compound & symmetry & theory & result \\
\hline
Ti4Ga5Sn & P4/m & r2SCAN & shear modulus 72.5 GPa; Young's modulus 180 GPa; Poisson ratio 0.24; density 6.74 g/cm³; hydrostatic bulk modulus 114 GPa; universal anisotropy index 0.25 \\
Nd2Cu2Hg & Cmmm & r2SCAN & shear modulus 18 GPa; Young's modulus 51 GPa \\
TiNbRu & Cmcm & r2SCAN & shear modulus 102 GPa; Young's modulus 263 GPa; Poisson ratio 0.29; density 8.53 g/cm³; hydrostatic bulk modulus 207 GPa; universal anisotropy index 0.20 \\
Ti3SnO & Pm-3m & r2SCAN & shear modulus 75.6 GPa; Young's modulus 191 GPa; Poisson ratio 0.27; density 6.21 g/cm³; hydrostatic bulk modulus 136 GPa; universal anisotropy index 0.00 \\